Computed values

Ac$_2$CoFeO$_6$ (P4/mmm) / r2SCAN+U shifted to the HSE06 gap / refractive index in the long-wavelength limit: 2.35 / high-frequency dielectric constant: 5.52 / refractive index at a wavelength of 589 nm: 2.48 / static electronic birefringence: 0.034 / double refraction for 589 nm light: 0.052 / V$_d$: 12
MgCrF$_5$ (P2$_1$2$_1$2$_1$) / r2SCAN+U shifted to the HSE06 gap / refractive index in the long-wavelength limit: 1.50 / high-frequency dielectric constant: 2.24 / refractive index at a wavelength of 589 nm: 1.51 / static electronic birefringence: 0.011 / double refraction for 589 nm light: 0.012 / V$_d$: 70
Tl$_3$Cd$_2$MnF$_9$ (P$\bar{3}$m1) / r2SCAN+U shifted to the HSE06 gap / refractive index in the long-wavelength limit: 1.76 / high-frequency dielectric constant: 3.11 / refractive index at a wavelength of 589 nm: 1.80 / static electronic birefringence: 0.001 / double refraction for 589 nm light: 0.001 / V$_d$: 32
CsCeCu2Cl8 (C2/m) / r2SCAN+U shifted to the HSE06 gap / refractive index in the long-wavelength limit: 1.74 / high-frequency dielectric constant: 3.04 / refractive index at a wavelength of 589 nm: 2.10 / static electronic birefringence: 0.211 / double refraction for 589 nm light: 0.943 / direct-transition absorption onset at α = 1 × 10⁴ cm⁻¹: 2.18 eV
RbPbVO$_5$ (C2/c) / r2SCAN shifted to the HSE06 gap / refractive index in the long-wavelength limit: 2.06 / high-frequency dielectric constant: 4.23 / refractive index at a wavelength of 589 nm: 2.15 / static electronic birefringence: 0.129 / double refraction for 589 nm light: 0.153 / direct-transition absorption onset at α = 1 × 10⁴ cm⁻¹: 2.73 eV
RbSH (P2$_1$/m) / r2SCAN+rVV10 shifted to the HSE06 gap / refractive index in the long-wavelength limit: 1.69 / high-frequency dielectric constant: 2.85 / refractive index at a wavelength of 589 nm: 1.72 / static electronic birefringence: 0.005 / double refraction for 589 nm light: 0.011 / V$_d$: 27
BaTbNpO$_6$ (P$\bar{3}$1c) / r2SCAN shifted to the HSE06 gap / refractive index in the long-wavelength limit: 1.96 / high-frequency dielectric constant: 3.85 / refractive index at a wavelength of 589 nm: 2.02 / static electronic birefringence: 0.125 / double refraction for 589 nm light: 0.140 / V$_d$: 20
AgCN (R3m) / r2SCAN+rVV10 shifted to the HSE06 gap / refractive index in the long-wavelength limit: 1.91 / high-frequency dielectric constant: 3.66 / refractive index at a wavelength of 589 nm: 1.96 / static electronic birefringence: 0.361 / double refraction for 589 nm light: 0.377 / V$_d$: 28; vs measured: refractive index 1.94 (at 589 nm, along c, 298 K)
Y$_6$FeSi$_2$S$_{14}$ (P3) / r2SCAN shifted to the HSE06 gap / refractive index in the long-wavelength limit: 2.38 / high-frequency dielectric constant: 5.68 / refractive index at a wavelength of 589 nm: 2.47 / static electronic birefringence: 0.019 / double refraction for 589 nm light: 0.024 / V$_d$: 22
Fr$_3$TcO$_4$ (Pmn2$_1$) / r2SCAN+rVV10 shifted to the HSE06 gap / refractive index in the long-wavelength limit: 1.86 / high-frequency dielectric constant: 3.47 / refractive index at a wavelength of 589 nm: 1.96 / static electronic birefringence: 0.016 / double refraction for 589 nm light: 0.033 / direct-transition absorption onset at α = 1 × 10⁴ cm⁻¹: 1.90 eV
Eu$_2$SeAt$_2$ (R$\bar{3}$m) / r2SCAN+rVV10 shifted to the HSE06 gap / refractive index in the long-wavelength limit: 2.39 / high-frequency dielectric constant: 5.69 / refractive index at a wavelength of 589 nm: 2.42 / static electronic birefringence: 0.211 / double refraction for 589 nm light: 0.131 / direct-transition absorption onset at α = 1 × 10⁴ cm⁻¹: 1.92 eV
FrBrCl$_3$ (P1) / r2SCAN+rVV10 shifted to the HSE06 gap / refractive index in the long-wavelength limit: 1.93 / high-frequency dielectric constant: 3.74 / refractive index at a wavelength of 589 nm: 2.04 / static electronic birefringence: 0.658 / double refraction for 589 nm light: 0.811 / V$_d$: 11
orthorhombic perovskite BaHfS$_3$ / r2SCAN shifted to the HSE06 gap / refractive index in the long-wavelength limit: 2.52 / high-frequency dielectric constant: 6.35 / refractive index at a wavelength of 589 nm: 2.72 / static electronic birefringence: 0.131 / double refraction for 589 nm light: 0.218 / direct-transition absorption onset at α = 1 × 10⁴ cm⁻¹: 2.51 eV
Ba$_3$CaRuO$_6$ (R$\bar{3}$c) / r2SCAN shifted to the HSE06 gap / refractive index in the long-wavelength limit: 2.09 / high-frequency dielectric constant: 4.38 / refractive index at a wavelength of 589 nm: 2.13 / static electronic birefringence: 0.059 / double refraction for 589 nm light: 0.053 / direct-transition absorption onset at α = 1 × 10⁴ cm⁻¹: 1.98 eV
Ca$_5$PbBr$_{12}$ (C2/m) / r2SCAN+rVV10 shifted to the HSE06 gap / refractive index in the long-wavelength limit: 1.86 / high-frequency dielectric constant: 3.44 / refractive index at a wavelength of 589 nm: 1.90 / static electronic birefringence: 0.047 / double refraction for 589 nm light: 0.051 / V$_d$: 27
Gd$_4$OsCl$_4$ (C2/c) / r2SCAN+rVV10 shifted to the HSE06 gap / refractive index in the long-wavelength limit: 2.97 / high-frequency dielectric constant: 8.80 / refractive index at a wavelength of 589 nm: 3.49 / static electronic birefringence: 0.216 / double refraction for 589 nm light: 0.818 / direct-transition absorption onset at α = 1 × 10⁴ cm⁻¹: 1.16 eV
RbCeNiS$_3$ (Cmcm) / r2SCAN+rVV10 shifted to the HSE06 gap / refractive index in the long-wavelength limit: 2.63 / high-frequency dielectric constant: 6.93 / refractive index at a wavelength of 589 nm: 3.13 / static electronic birefringence: 0.636 / double refraction for 589 nm light: 1.214 / direct-transition absorption onset at α = 1 × 10⁴ cm⁻¹: 1.66 eV
AmTeO$_5$ (P$\bar{1}$) / r2SCAN shifted to the HSE06 gap / refractive index in the long-wavelength limit: 2.14 / high-frequency dielectric constant: 4.60 / refractive index at a wavelength of 589 nm: 2.32 / static electronic birefringence: 0.275 / double refraction for 589 nm light: 0.365 / direct-transition absorption onset at α = 1 × 10⁴ cm⁻¹: 2.44 eV
Fr$_5$AgO$_2$Se (P4/mmm) / r2SCAN+rVV10 shifted to the HSE06 gap / refractive index in the long-wavelength limit: 1.94 / high-frequency dielectric constant: 3.77 / refractive index at a wavelength of 589 nm: 2.05 / static electronic birefringence: 0.051 / double refraction for 589 nm light: 0.069 / direct-transition absorption onset at α = 1 × 10⁴ cm⁻¹: 2.83 eV
C$_4$H$_6$ClLiO$_6$ (P$\bar{1}$) / r2SCAN+rVV10 shifted to the HSE06 gap / refractive index in the long-wavelength limit: 1.56 / high-frequency dielectric constant: 2.43 / refractive index at a wavelength of 589 nm: 1.57 / static electronic birefringence: 0.084 / double refraction for 589 nm light: 0.088 / V$_d$: 73
SrCuSbS3 (P21/m) / r2SCAN shifted to the HSE06 gap / refractive index in the long-wavelength limit: 2.84 / high-frequency dielectric constant: 8.09 / refractive index at a wavelength of 589 nm: 3.18 / static electronic birefringence: 0.145 / double refraction for 589 nm light: 0.238 / direct-transition absorption onset at α = 1 × 10⁴ cm⁻¹: 2.32 eV
Cs$_2$CuCdBr$_6$ (I4/mmm) / r2SCAN+rVV10 shifted to the HSE06 gap / refractive index in the long-wavelength limit: 2.13 / high-frequency dielectric constant: 4.55 / refractive index at a wavelength of 589 nm: 3.10 / static electronic birefringence: 0.221 / double refraction for 589 nm light: 1.429 / direct-transition absorption onset at α = 1 × 10⁴ cm⁻¹: 1.81 eV
RaPbBr$_4$ (P4/mmm) / r2SCAN+rVV10 shifted to the HSE06 gap / refractive index in the long-wavelength limit: 2.01 / high-frequency dielectric constant: 4.05 / refractive index at a wavelength of 589 nm: 2.08 / static electronic birefringence: 0.013 / double refraction for 589 nm light: 0.020 / V$_d$: 19
RbTlPaBr6 (P-31c) / r2SCAN+rVV10 shifted to the HSE06 gap / refractive index in the long-wavelength limit: 1.75 / high-frequency dielectric constant: 3.07 / refractive index at a wavelength of 589 nm: 1.78 / static electronic birefringence: 0.033 / double refraction for 589 nm light: 0.035 / V$_d$: 34